DFT results

Task: estimate the HSE06+D3 result for HfOsWSe6 [P1].
Answer: unit-cell volume (Z = 1) 178.8 Å³ and volume per atom 19.87 Å³

Q: What does PET-OMat-S (machine-learned potential) give for chalcopyrite magnesium silicon diphosphide?
A: The unit-cell volume is 338.9 Å³ and the number of formula units Z is 4.

Task: estimate the DFT (PBEsol) result for β-tungsten monoboride.
Answer: unit-cell volume (Z = 4) 82.10 Å³ and volume per atom 10.26 Å³

Task: estimate the DFT (r2SCAN) result for orthorhombic GdCoSi3 [Fmm2, orthorhombic].
Answer: unit-cell volume 312.4 Å³, number of atoms in the cell 20 and volume per atom 15.62 Å³

Task: estimate the N12 result for monoclinic SrP3 [C2/m, monoclinic].
Answer: unit-cell volume (16 atoms) 344.7 Å³

Q: What does DFT (r2SCAN) give for tetragonal Sc2TeN [P4/mmm, tetragonal]?
A: The unit-cell volume (Z = 1) is 76.39 Å³.

Task: estimate the revPBE result for rock-salt TiN [Fm-3m].
Answer: unit-cell volume (Z = 4) 77.97 Å³ and volume per atom 9.747 Å³

Task: estimate the DFT (r2SCAN) result for hexagonal LaC8 [P6/mmm, hexagonal].
Answer: unit-cell volume (Z = 1) 101.6 Å³ and volume per atom 11.29 Å³

Task: estimate the DFT (r2SCAN) result for tetragonal Zr2HfNbSi4Bi4 [I4mm, tetragonal].
Answer: unit-cell volume (Z = 2) 502.8 Å³

Task: estimate the DFT (PBEsol) result for Fe2CoNiB4 [Pm].
Answer: unit-cell volume (8 atoms) 61.25 Å³

Q: What does DFT (r2SCAN) give for rhombohedral Ca2MgRhO6 [R-3, rhombohedral]?
A: The unit-cell volume (hexagonal axes, 30 atoms) is 343.4 Å³.

Q: What does MACE-MPA-0 (machine-learned potential) give for K2Ir2Te3Se [Cm]?
A: The unit-cell volume is 435.7 Å³, the number of atoms in the cell is 16 and the volume per atom is 27.23 Å³.

Task: estimate the DFT (r2SCAN) result for monoclinic Sr2Bi2O5 [P21/m, monoclinic].
Answer: unit-cell volume 341.3 Å³, number of formula units Z 2 and volume per atom 18.96 Å³

Q: What does vdW-DF3-opt2 give for cubic TmZn [Pm-3m, cubic]?
A: The unit-cell volume is 42.16 Å³ and the number of formula units Z is 1.

Task: estimate the PET-MAD-S 1.6 (machine-learned potential) result for tetragonal Ca2ZrTiN4 [P4mm, tetragonal].
Answer: unit-cell volume 117.7 Å³ and number of formula units Z 1

Q: What does DFT (LDA) give for YScN2 [I41/amd]?
A: The unit-cell volume is 199.4 Å³ and the number of atoms in the cell is 16.

Task: estimate the PBE+D3 result for orthorhombic Nb2C (niobium hemicarbide) [Pnma, orthorhombic].
Answer: unit-cell volume 164.8 Å³, number of atoms in the cell 12 and volume per atom 13.73 Å³

Q: What does DFT (PBEsol) give for trigonal GeSiCSn [P3m1, trigonal]?
A: The unit-cell volume is 73.39 Å³ and the number of formula units Z is 1.

Task: estimate the DFT (r2SCAN) result for tetragonal LaTaO4 (lanthanum orthotantalate) [I41/a, tetragonal].
Answer: unit-cell volume 339.5 Å³ and number of formula units Z 4

Q: What does DFT (PBEsol) give for cubic CaMg3Te4 [Pm-3m, cubic]?
A: The unit-cell volume (8 atoms) is 218.6 Å³.

Task: estimate the PET-OMat-S (machine-learned potential) result for PtNi2RuAl2 [P4mm].
Answer: unit-cell volume (6 atoms) 77.57 Å³

Q: What does DFT (r2SCAN) give for TaNb2B4 [Immm]?
A: The unit-cell volume (14 atoms) is 145.6 Å³.

Q: What does r2SCAN+rVV10 give for RbTmSnI6 [P312]?
A: The unit-cell volume is 413.6 Å³ and the number of formula units Z is 1.

Q: What does MACE-MPA-0 (machine-learned potential) give for cubic Li2CuIn [F-43m, cubic]?
A: The unit-cell volume (16 atoms) is 255.8 Å³ and the volume per atom is 15.98 Å³.

Task: estimate the DFT (r2SCAN) result for Nb2Ru3Zn [P-3m1].
Answer: unit-cell volume (Z = 1) 89.58 Å³

Task: estimate the RPBE result for tetragonal LiScHfZrO6 [I-4, tetragonal].
Answer: unit-cell volume 256.8 Å³ and number of formula units Z 2

Q: What does MACE-MPA-0 (machine-learned potential) give for Ta3WSi8 [Immm]?
A: The unit-cell volume is 341.0 Å³ and the number of atoms in the cell is 24.

Task: estimate the rev-vdW-DF2 result for monoclinic GaAl2As2Bi [Cm, monoclinic].
Answer: unit-cell volume 314.2 Å³, number of formula units Z 2 and volume per atom 26.19 Å³

Task: estimate the DFT (PBEsol) result for orthorhombic VCr2AlB4 [Pmmm, orthorhombic].
Answer: unit-cell volume (Z = 1) 69.13 Å³

Q: What does DFT (r2SCAN) give for tetragonal GeC3 [P-4m2, tetragonal]?
A: The unit-cell volume is 34.48 Å³ and the number of atoms in the cell is 4.

Task: estimate the DFT (r2SCAN) result for rhombohedral GaTiF6 [R-3, rhombohedral].
Answer: unit-cell volume (hexagonal axes, 24 atoms) 300.2 Å³ and volume per atom 12.51 Å³

Q: What does PW91 give for rutile GeO2 [P42/mnm]?
A: The unit-cell volume (6 atoms) is 59.93 Å³ and the volume per atom is 9.988 Å³.